Simulation summary

crystal, symmetry, lab value, theory, remark, result
C19H38O7, P1, -, HSE06, -, computed Eg (direct) 6.29 eV; computed band gap in the presence of spin-orbit coupling 6.29 eV
CsP4N7, Pnma, -, HSE06, -, computed Eg (direct) 5.26 eV; computed band gap in the presence of spin-orbit coupling 5.22 eV
K2Na2TeS, P4mm, -, HSE06, -, computed Eg (direct) 2.85 eV; computed band gap in the presence of spin-orbit coupling 2.61 eV; computed smallest same-k valence-to-conduction gap with SOC 2.61 eV
YCrBr6, C2, -, HSE06, -, computed Eg (direct) 3.24 eV
InGaO3, R-3, "InGaO3 (β-Ga2O3 type, C2/m): band gap 3.3 eV (approximate)", GW (G0W0 from r2SCAN), -, computed Eg (direct) 3.99 eV; QP renormalization factor Z_VBM 0.77; quasiparticle renormalization factor Z at the CBM 0.84; computed band gap in the presence of spin-orbit coupling 3.79 eV; computed smallest same-k valence-to-conduction gap with SOC 3.99 eV
Li4Al3Ti3Nb5O25, Cm, -, HSE06, -, computed Eg (direct) 3.22 eV
Ba2Cu3F10, C2/m, -, HSE06, -, computed Eg (direct) 3.61 eV
Tl2CeAg2Se4, C2/m, -, HSE06, -, computed Eg (direct) 1.59 eV; computed band gap in the presence of spin-orbit coupling 1.11 eV; computed smallest same-k valence-to-conduction gap with SOC 1.47 eV
C4H3BrO4, P-1, -, HSE06, -, computed Eg (direct) 3.87 eV; computed band gap in the presence of spin-orbit coupling 3.82 eV
γII-Li2FeSiO4, -, -, r2SCAN+U, -, computed Eg (direct) 3.11 eV
ZnCr2TiO6, R3, -, HSE06, -, computed Eg (direct) 3.94 eV
Lu4Hf3O12, P-1, -, GW (G0W0 from r2SCAN), -, computed Eg (direct) 6.83 eV; QP renormalization factor Z_VBM 0.78; quasiparticle renormalization factor Z at the CBM 0.84; computed band gap in the presence of spin-orbit coupling 6.59 eV; computed smallest same-k valence-to-conduction gap with SOC 6.68 eV
Ba2AgO3, Immm, -, HSE06, -, computed Eg (direct) 1.31 eV
CsSm2CuS4, Cmcm, -, HSE06, 4f levels left out, computed Eg (direct) 1.89 eV
ErFeF6, Fm-3m, -, HSE06, 4f levels left out, computed Eg (direct) 6.16 eV
TlSrNpBr6, P-31c, -, HSE06, -, computed Eg (direct) 3.79 eV